We ran HSE06 on monoclinic Zn8Ge8Sb15As in #5 and found that its cell volume (64 atoms) is 1806 Å³. When Tb7RuI12 in R-3 is calculated with r²SCAN+rVV10, the cell volume (hexagonal axes) is 2220 Å³ and the number of formula units Z is 3. When trigonal SrAlSnH in #156 is calculated with PET-OMat-S+D3(BJ) (machine-learned potential), the unit cell volume is 86.21 Å³ and the number of formula units Z is 1. When CaIrPtSi2 in I-4m2 is calculated with LDA, the cell volume V (Z = 2) is 162.3 Å³. When tetragonal La2Ni2SnSiAs2 in #99 is calculated with r²SCAN-L, the unit cell volume is 174.1 Å³, the number of atoms in the cell is 8 and the volume per atom is 21.76 Å³. When Mg2Al2Se5 in P-3m1 is calculated with r²SCAN+D3(BJ), the cell volume is 206.3 Å³ and the number of formula units Z is 1. We ran LDA on orthorhombic HfTa2W3 in #35 and found that its cell volume V (Z = 2) is 200.3 Å³. We ran PBEsol on orthorhombic InGaAsSb in #25 and found that its cell volume is 113.6 Å³ and its number of atoms in the cell is 4. When Sn in Pm-3m is calculated with r2SCAN, the cell volume V (1 atom) is 28.56 Å³ and the volume per atom is 28.56 Å³. When tetragonal BaFe2SnO6 in #123 is calculated with PET-OMat-S (machine-learned potential), the cell volume (10 atoms) is 123.3 Å³. We ran r2SCAN on CsPt5SnTe2 in P4/mmm and found that its unit cell volume (Z = 1) is 208.6 Å³. We ran r2SCAN on rhombohedral Zn2Ga4O7F in #160 and found that its cell volume V (hexagonal axes) is 457.4 Å³ and its number of formula units Z is 3. We ran r2SCAN on tetragonal BiPa2SbO8 in #119 and found that its volume of the unit cell is 322.3 Å³ and its number of atoms in the cell is 24. We ran PBEsol on orthorhombic SrCaCuGa in #38 and found that its unit-cell volume is 213.7 Å³, its number of formula units Z is 2 and its volume per atom is 26.71 Å³. We ran r²SCAN+rVV10 on tetragonal Ba2Ru2HgAs2 in #123 and found that its unit cell volume is 351.3 Å³, its number of formula units Z is 2 and its volume per atom is 25.09 Å³. When cubic antiperovskite Li3HS is calculated with PBE, the volume of the unit cell (Z = 1) is 54.90 Å³ and the volume per atom is 10.98 Å³.